At the r2SCAN+rVV10 level, Sb<sub>2</sub>O<sub>3</sub> (C2/m, monoclinic) shows a valence band DOS mass of 0.53 mₑ, an effective density of states at the valence band edge at 300 K of 9.7e+18 per cm³ and a ΔE(VB1–VB2) of 2.04 eV.
According to r2SCAN+rVV10, Al(HPO<sub>4</sub>)(H<sub>2</sub>PO<sub>4</sub>)·H<sub>2</sub>O (P2<sub>1</sub>/c, monoclinic) has a valence band DOS mass of 13 mₑ, an effective density of states at the valence band edge at 300 K of 1.2e+21 per cm³ and a ΔE(VB1–VB2) of 0.00 eV.
According to r2SCAN+rVV10, ordered Rb<sub>0.5</sub>K<sub>0.5</sub>NH<sub>2</sub> (Pm, monoclinic) has a valence band DOS mass of 3.2 mₑ, an effective density of states at the valence band edge at 300 K of 1.4e+20 per cm³ and a ΔE(VB1–VB2) of 0.23 eV.
According to r2SCAN+rVV10, PbMo<sub>2</sub>O<sub>5</sub>(SeO<sub>3</sub>)<sub>2</sub> (P-1, triclinic) has a valence band DOS mass of 4.3 mₑ, an effective density of states at the valence band edge at 300 K of 2.2e+20 per cm³ and a ΔE(VB1–VB2) of 0.24 eV.
According to r2SCAN+rVV10, MgHF<sub>3</sub> (P2<sub>1</sub>/m, monoclinic) has a valence band DOS mass of 8.8 mₑ, an effective density of states at the valence band edge at 300 K of 6.5e+20 per cm³ and a ΔE(VB1–VB2) of 0.35 eV.
At the r2SCAN+rVV10 level, TbSeI (Pmmn, orthorhombic) shows a valence band DOS mass of 1.6 mₑ, an effective density of states at the valence band edge at 300 K of 5.2e+19 per cm³ and a ΔE(VB1–VB2) of 0.00 eV.
According to r2SCAN+U, NiSnF<sub>4</sub> (C2/c, monoclinic) has a valence band DOS mass of 6.6 mₑ, an effective density of states at the valence band edge at 300 K of 4.3e+20 per cm³ and an energy separation to the next valence band of the same spin of 0.01 eV.
At the r2SCAN+rVV10 level, GeAsSe (Pnna, orthorhombic) shows a valence band DOS mass of 4.6 mₑ, an effective density of states at the valence band edge at 300 K of 2.5e+20 per cm³ and a ΔE(VB1–VB2) of 0.00 eV.
According to r2SCAN+rVV10, SmB6O8[B(OH)3](OH)5 (P-1) has a valence band DOS mass of 9.4 mₑ, an effective density of states at the valence band edge at 300 K of 7.2e+20 per cm³ and a ΔE(VB1–VB2) of 0.02 eV.
According to r2SCAN+rVV10, C24H16Cl2Cu2N2O2 (P-1) has a valence band DOS mass of 8.7 mₑ, an effective density of states at the valence band edge at 300 K of 6.4e+20 per cm³ and a ΔE(VB1–VB2) of 0.00 eV.
At the r2SCAN+rVV10 level, Tl<sub>2</sub>TcBr<sub>2</sub>F<sub>4</sub> (C2/m, monoclinic) shows a valence band DOS mass of 8.9 mₑ, an effective density of states at the valence band edge at 300 K of 6.7e+20 per cm³ and an energy separation to the next valence band of the same spin of 0.00 eV.
At the r2SCAN+rVV10 level, CoFeS<sub>2</sub> (Aem2, orthorhombic) shows a valence band DOS mass of 9.7 mₑ, an effective density of states at the valence band edge at 300 K of 7.6e+20 per cm³ and an energy separation to the next valence band of the same spin of 0.00 eV.